Crystal & Space group & System & Theory & Remark & Result & experimental value \\
\hline
CoCu$_{3}$Al$_{6}$ & P$\bar{3}$m1, no. 164 & - & DFT-r2SCAN & - & D$_{calc}$ 4.83 g/cm3; E$_{compound}$ − E$_{competing}$ phases -10 meV/atom; E$_{coh}$ 4.11 eV per atom; density of states at the Fermi level 0.21 per eV per atom & - \\
TiMo$_{2}$NbTe$_{8}$ & Pmm2, no. 25 & - & r2SCAN+rVV10 & - & D$_{calc}$ 7.094 g/cm3; ⟨d$_{NN}$⟩ 2.742 Å; lattice parameter a 3.623 Å; b 13.84 Å; c-axis lattice parameter 6.318 Å; average distance from Te to its 3 nearest neighbors 2.758 Å & - \\
TaPt6Zn & Fm-3m & - & DFT-r2SCAN & - & D$_{calc}$ 19.37 g/cm3; E$_{compound}$ − E$_{competing}$ phases 46 meV/atom; E$_{coh}$ 6.04 eV per atom; density of states at the Fermi level 0.37 per eV per atom & - \\
tetragonal MoGe$_{2}$ & - & - & DFT-r2SCAN & - & D$_{calc}$ 8.87 g/cm3; E$_{compound}$ − E$_{competing}$ phases 47 meV/atom; E$_{coh}$ 4.55 eV per atom; density of states at the Fermi level 0.12 per eV per atom & density = 8.91 g/cm³ (β, MoSi2 type, X-ray) \\
CaAgF$_{4}$ & I4/mcm, no. 140 & - & DFT-r2SCAN & - & D$_{calc}$ 4.54 g/cm3; E$_{compound}$ − E$_{competing}$ phases -12 meV/atom; E$_{coh}$ 4.21 eV per atom & - \\
MgSb2Te4 & R-3m & - & vdW-DF-cx & - & D$_{calc}$ 6.05 g/cm3; E$_{compound}$ − E$_{competing}$ phases 7 meV/atom & - \\
IrNiCu$_{2}$Ag$_{3}$ & Cm, no. 8 & - & DFT-r2SCAN & - & D$_{calc}$ 11.73 g/cm3; ⟨d$_{NN}$⟩ 2.573 Å; lattice parameter a 9.345 Å; b 2.689 Å; c-axis lattice parameter 7.907 Å; lattice angle β of the conventional cell 91.30 ° & - \\
HgNbO$_{2}$ & P$\bar{6}$m2, no. 187 & - & DFT-r2SCAN & - & D$_{calc}$ 9.10 g/cm3; E$_{compound}$ − E$_{competing}$ phases 199 meV/atom; E$_{coh}$ 5.04 eV per atom; density of states at the Fermi level 0.54 per eV per atom & - \\
Zr$_{0.75}$Cr$_{0.25}$O$_{2}$ & P2$_{1}$/c, no. 14 & randomly substituted solid solution & DFT-r2SCAN & - & D$_{calc}$ 5.65 g/cm3 & - \\
Nb$_{0.55}$Ti$_{0.24}$Hf$_{0.21}$O$_{2.275}$ glass & - & - & r2SCAN+rVV10 & a learned potential made the glass & material density 5.392 g/cm3; Young's modulus 97.560 GPa; average cation coordination number 5.890; bond length (mean) 1.999 Å; energy of formation ΔE$_{f}$ -3.119 eV per atom & - \\
Ga2AlSbTe6 & P-1 & - & r2SCAN+rVV10 & - & D$_{calc}$ 5.34 g/cm3; E$_{compound}$ − E$_{competing}$ phases 49 meV/atom; E$_{coh}$ 3.07 eV per atom & - \\
ScPdNiGa & F$\bar{4}$3m, no. 216 & - & DFT-r2SCAN & - & D$_{calc}$ 7.851 g/cm3; ⟨d$_{NN}$⟩ 2.679 Å; lattice parameter a 6.186 Å; average distance from the Sc site to its 8 nearest neighbors 2.679 Å & - \\
non-crystalline Fe$_{68}$Hf$_{11}$P$_{9}$W$_{12}$ & - & - & DFT-r2SCAN & a learned potential made the glass & material density 10.3 g/cm3 & - \\
amorphous In76Zn18Hf6 oxide & - & - & r2SCAN+rVV10 & a learned potential made the glass & material density 6.94 g/cm3 & - \\
SmPt2Ge2 & #129 & - & DFT-r2SCAN & - & D$_{calc}$ 12.2 g/cm3 & - \\
Ru$_{2}$P$_{2}$Se & P2$_{1}$/c, no. 14 & - & r2SCAN+rVV10 & - & D$_{calc}$ 7.49 g/cm3; E$_{compound}$ − E$_{competing}$ phases 104 meV/atom; E$_{coh}$ 5.21 eV per atom & - \\